Simulation summary

La2Zn6Si3 (space group P-62m) by r2SCAN => bulk modulus 87 GPa
ZrPtZn (space group P-62m) by r2SCAN => bulk modulus 160 GPa